Calculated properties

* Ac1 Fe1 H6 Li1 in P3m1, #156: HSE06 hybrid DFT volume of the conventional unit cell (9 atoms) 88.67 Å³
* wurtzite magnesium monosulfide: GGA-PBE volume of the conventional unit cell 92.41 Å³, number of formula units Z 2, volume per atom 23.10 Å³
* Cs1 N3 O1 P2 in Ima2, #46: r2SCAN meta-GGA volume of the conventional unit cell (Z = 4) 404.6 Å³
* B10 F2 Li2 Mg1 V4 in R$\bar{3}$m, #166: r2SCAN meta-GGA volume of the conventional unit cell (hexagonal axes, 57 atoms) 551.2 Å³
* strontium boride in Pm$\bar{3}$m, #221: GGA-PBE volume of the conventional unit cell 73.92 Å³, number of formula units Z 1
* Mg3Pt17Ga4 in P422: r2SCAN meta-GGA volume of the conventional unit cell (Z = 2) 721.4 Å³
* Cd2 Hg1 Te3 in Imm2, #44: r2SCAN+D3(BJ)-ATM volume of the conventional unit cell 417.9 Å³, number of formula units Z 2
* Cu2 Pb1 Se4 Zn1 in I$\bar{4}$, #82: PET-OMat-S (machine-learned potential) volume of the conventional unit cell 393.7 Å³, number of atoms in the cell 16
* La1 Pb2 Se5 Sn1 Tl1 in R3m, #160: r2SCAN meta-GGA volume of the conventional unit cell (hexagonal axes, Z = 3) 919.5 Å³
* Ag2 N3 P1 Rb2 Ti2 in Fmm2, #42: GGA-PBEsol volume of the conventional unit cell (40 atoms) 814.2 Å³
* Nb2 S5 in C2/c, #15: MACE-MPA-0 (machine-learned potential) volume of the conventional unit cell (Z = 4) 590.2 Å³
* Hf1 La1 O6 Sr2 in Fm$\bar{3}$m, #225: r2SCAN meta-GGA volume of the conventional unit cell (Z = 4) 649.9 Å³
* Gd1 In1 in Pm$\bar{3}$m, #221: PET-OMat-S (machine-learned potential) volume of the conventional unit cell 55.02 Å³, number of formula units Z 1
* GaAlAsSb in Pmm2: DFT-LDA volume of the conventional unit cell (4 atoms) 100.1 Å³, volume per atom 25.02 Å³
* Al1 Li2 Mg12 O16 Sc1 in R$\bar{3}$m, #166: r2SCAN meta-GGA volume of the conventional unit cell (hexagonal axes, Z = 3) 889.0 Å³
* F8 K1 Ni2 in P$\bar{1}$, #2: r2SCAN+rVV10 volume of the conventional unit cell (11 atoms) 147.0 Å³
* Cu2 Rb2 S4 Zr1 in P4$_{2}$/mcm, #132: r2SCAN+rVV10 volume of the conventional unit cell 428.6 Å³, number of atoms in the cell 18, volume per atom 23.81 Å³
* Cd1 Ga5 Li6 in P3m1, #156: SevenNet-0 (machine-learned potential) volume of the conventional unit cell 190.2 Å³, number of atoms in the cell 12
* ZrAlC2 in P4/mmm: GGA-PBEsol volume of the conventional unit cell 45.99 Å³, number of atoms in the cell 4
* SrZn2Sn2 in P21/m: r2SCAN+rVV10 volume of the conventional unit cell (10 atoms) 238.4 Å³
* Cu1 Li1 Se1 in Pca2$_{1}$, #29: r2SCAN meta-GGA volume of the conventional unit cell (12 atoms) 208.6 Å³
* TlAuO2 in Cmcm: r2SCAN meta-GGA volume of the conventional unit cell 305.8 Å³, number of formula units Z 4, volume per atom 19.11 Å³
* Co1 Ni2 Si3 Zr3 in P$\bar{6}$2m, #189: BEEF-vdW volume of the conventional unit cell (9 atoms) 134.4 Å³
* LiBeSb in F-43m: r2SCAN+rVV10 volume of the conventional unit cell (Z = 4) 201.7 Å³, volume per atom 16.81 Å³
* Be1 Te5 Zn4 in I$\bar{4}$, #82: HSE06 hybrid DFT volume of the conventional unit cell (20 atoms) 549.7 Å³, volume per atom 27.49 Å³
* SrCaMoO4 in I4mm: GGA-PBE volume of the conventional unit cell (14 atoms) 193.0 Å³
* Al3 Sr1 in Cmcm, #63: r2SCAN meta-GGA volume of the conventional unit cell (16 atoms) 383.0 Å³
* Mg1 Pd2 Sr1 Zn1 in I$\bar{4}$m2, #119: r2SCAN+SOC volume of the conventional unit cell 207.5 Å³, number of atoms in the cell 10
* Co1 Fe1 in Amm2, #38: EAM (force field) volume of the conventional unit cell (Z = 6) 136.3 Å³
* InVO4 in Cmcm: LAK volume of the conventional unit cell 331.4 Å³, number of formula units Z 4
* Cl1 Hg2 N1 in P6$_{3}$/mmc, #194: HSE06 hybrid DFT volume of the conventional unit cell (16 atoms) 424.9 Å³
* Rh5 W3 in Amm2, #38: N12 volume of the conventional unit cell 228.8 Å³, number of atoms in the cell 16